Simulation summary

Task: estimate the optB86b-vdW result for YHfAs in No. 129.
Answer: mean atomic volume 21.7 A^3/atom

Task: estimate the r²SCAN with HSE06 band edges result for S on F's site in ZnPdF6 in R-3 (remark: further charges may be stable).
Answer: unpaired electron count at charge +2 1 and unpaired electron count at charge 0 1

Q: What does r²SCAN+D4+SOC give for black phosphorus (P)?
A: The DOS near E_F (about ±0.4 eV) is 0.043 states/eV per atom.

Q: What does HSE06 hybrid DFT give for KSb5S8 in Pc?
A: The calculated band gap is 2.36 eV.
Experimentally, it has an optical gap of 1.82 eV (crystalline).

Task: estimate the DD-RSH-CAM with spin-orbit coupling result for BiSbS₃ in No. 62.
Answer: calculated DD-RSH-CAM minimum direct gap minus fundamental gap 0.00 eV

Task: estimate the HSE06 hybrid DFT result for La₆As₂Te₃S in No. 12.
Answer: calculated band gap 0.00 eV

Q: What does r²SCAN+rVV10 shifted to the HSE06 gap give for C₃₂H₂₀N₄ in No. 2?
A: The long-wavelength refractive index is 2.02, the high-frequency dielectric constant is 4.07, the real part of the complex refractive index at 589 nm is 2.39, the long-wavelength birefringence is 0.792, the birefringence Δn at 589 nm is 1.539 and the optical absorption edge at 1 μm⁻¹ (direct transitions only) is 2.47 eV.

Q: What does r2SCAN meta-GGA give for ScGaO₃ in No. 185?
A: The static ε_r is 14.8.

Task: estimate the r²SCAN+U result for NiFe₂(PO₄)₂ in No. 14.
Answer: electron effective mass for density of states calculations 30 m_0, effective density of states at the conduction band edge at 300 K 4.1e+21 per cm³, separation between the lowest conduction band and the next one of the same spin 0.00 eV, energy separation to the opposite-spin conduction band minimum 0.56 eV, hole density-of-states effective mass 25 m_0 and effective density of states for holes at T = 300 K 3.1e+21 per cm³

Q: What does r²SCAN+rVV10 give for Au3InTiTe4 in P-43m?
A: The ΔE_hull is 205 meV atom⁻¹, the E_coh is 3.42 eV atom⁻¹, the mass density is 7.54 g cm⁻³ and the formation energy with SOC is -0.184 eV atom⁻¹.

Q: What does PET-OMAD-S (machine-learned potential) give for Cd₅HgS₃Se₃ in No. 8?
A: The mean atomic volume is 26.5 A^3/atom.

Task: estimate the r2SCAN meta-GGA result for TaFeRuPt in Pmmm.
Answer: calculated band gap 0.00 eV